PET-OMat-S (machine-learned potential) predicts that Zr2CdC in #63 has a cell volume V of 285.3 Å³ and a number of atoms in the cell of 16. r2SCAN predicts that VTa in #65 has a cell volume V of 63.33 Å³, a number of atoms in the cell of 4 and a volume per atom of 15.83 Å³. r2SCAN predicts that Zn2NiO4 in C2/m has a cell volume V (84 atoms) of 845.0 Å³. HSE06+D3 gives CuScTe2 in #122 a cell volume V of 466.2 Å³ and a number of formula units Z of 4. PBEsol gives Ga4SbAs3 in P-43m a cell volume V of 193.0 Å³ and a number of formula units Z of 1. PBEsol gives GaAl4As4P in #160 a cell volume V (hexagonal axes, 30 atoms) of 668.9 Å³. r2SCAN gives RbTl3Ca8CoTa10NbO39 in P1 a cell volume V (Z = 1) of 894.0 Å³. BEEF-vdW gives HfZrPt2S8 in C2/m (remark: doubtful: it relaxed to a cell whose proportions differ from the given one's by over 8%) a cell volume V of 549.6 Å³ and a number of formula units Z of 2.